Computed values

compound & space group & system & method & cleavage energy [J m-2] \\
\hline
Pt2S3Se & C2/m, #12 & two-dimensional (2D) nanosheet, layer count 2 & r²SCAN+D3(BJ) & 0.38 \\